Compound & Symmetry & Theory & Remark & Result \\
\hline
Rb3Pu2Br8 & No. 12 & r²SCAN+U & - & unsigned on-site spin magnetic moment (Pu, w/ SOC) 5.04 μ_B; total spin moment (SOC included) 10.73 μB per formula unit \\
Y3Ge5 (001) deposited on LaYO3 (100) & - & r²SCAN+rVV10 with HSE06 band edges & this method failed a lab check: a barrier's change between two metals on one substrate & n-type barrier height 2.71 eV; p-type barrier height 3.65 eV \\
La6Sn2Si & No. 38 & r²SCAN & - & DOS at EF 0.71 per eV per atom \\
YZrSb & No. 139 & r²SCAN+rVV10 & - & magnetic moment at the Y site 0.08 μ_B; magnetic moment at the Zr site 0.07 μ_B \\